r²SCAN with HSE06 band edges gives Si(111) with a HfSi overlayer, with segregated Zn (remark: this method failed its lab check) a Schottky barrier height for electrons of 0.91 eV and a Schottky barrier height for holes of 0.21 eV.
r2SCAN gives NaMg4(AsO4)3 in I-42d an ε∞ of 2.92, an ε_ionic of 4.64, a refractive index of 1.71, an optical birefringence of 0.041, a normal-incidence reflectance below the band gap of 0.068 and an electronic polarisability of 20.7 Å³ per formula unit.
r2SCAN gives MgIn2GeP4 in #31 a formation energy per atom of -0.4 eV/atom.
r2SCAN gives BaMgIrGa2 in P4/mmm a Ga 4p PDOS per atom integrated over occupied states of 2.5 and an EF-referenced center of mass of the occupied Ga 4p partial DOS of -2.90 eV.
r2SCAN predicts that Sc6NiPd5 in #71 has a Sc-3d N(EF) per eV per Sc atom of 0.63, a Ni-3d N(EF) per eV per Ni atom of 0.48 and a Pd-4d N(EF) per eV per Pd atom of 0.18.
r²SCAN+rVV10 gives ordered Sn0.25Ge0.75Te in #31 an effective electron mass in the a direction of 0.31 m₀, a b-axis electron effective mass of 0.44 m₀ and a c-axis electron effective mass of 0.60 m₀.
r2SCAN gives Ca4Zn3Sn in R-3m a CIELAB lightness L* of 80, a redness (a*) of 0.00, a b* value of 3 and a chroma C* of 3.
r2SCAN predicts that Th2CoB10 in Pbam has an elastic constant C44 of 142 GPa, an elastic constant C55 of 145 GPa and an elastic constant C66 of 217 GPa.
PBEsol gives SrCaMg4In2O2 in P4/mmm (1 + 1 superlattice) a calculated energy gap of 0.0 eV.
r2SCAN gives InGa7N8 in Cm (remark: signs depend on the cell's orientation) an e11 component of the piezoelectric stress tensor of 0.80 C/m², an e12 component of the piezoelectric stress tensor of -0.44 C/m², an e13 component of the piezoelectric stress tensor of -0.43 C/m², an e15 component of the piezoelectric stress tensor of 0.01 C/m², an e24 component of the piezoelectric stress tensor of 0.16 C/m² and an e26 component of the piezoelectric stress tensor of -0.30 C/m².
r²SCAN+rVV10 predicts that Fm-3m Al(110) on Cmcm Sr3Sn2O7(100), fit 2 (remark: this method failed a lab check: work of separation) has a work of interfacial separation of 1.06 J m⁻².
r2SCAN predicts that Pu2C3-type Ce2C3 has a B0 of 122 GPa.
AMSET without the carriers' screening of phonons (r²SCAN's bands fitted to HSE06's, with spin-orbit coupling) predicts that ordered MgTe0.75S0.25 in #25 has a hole mobility at 600 K (AMSET) of 9 cm2/V·s, an AMSET power factor S²σ at optimal hole doping at 600 K of 3.8 μW/(cm K²), a p-type Seebeck coefficient S (10¹⁹ cm⁻³, 600 K, AMSET) of 397 μV/K, a dimensionless figure of merit at 600 K, optimized over hole concentration, for an assumed phonon thermal conductivity of 0.21, an AMSET hole mobility along the second-best axis at 600 K of 4 cm2/V·s and a polar optical phonon scattering rate of holes in the pure crystal at 600 K of 214.8 per ps.
r2SCAN predicts that Li2MgSiSe4 in #82 has an electron density-of-states effective mass of 1.56 m₀, a DOS effective mass md* for holes of 4.16 m₀, a minimum CB to CB+1 separation ΔE_min around the CBM of 0.04 eV, a minimum directional electron effective mass of 0.65 m₀, a m*e along the heaviest axis of 4.28 m₀ and a magnitude of the exchange splitting of the conduction band edge of 0.00 eV.
r2SCAN gives Cs2CuF8 in #12 a magnetization of 0.058 T.
r2SCAN predicts that ZrRh in #62 has a maximum phonon energy of 28 meV.